DFT results

Within DFT-PBEsol, the (10-10) surface of wurtzite LiBr in P63mc (14.3 Å film) is found to have a surface ionization potential (IP) of 7.09 eV.

Within r2SCAN+rVV10, the In2GeTe (110) surface in I-42d, No. 122 is found to have a surface ionization potential (IP) of 4.81 eV.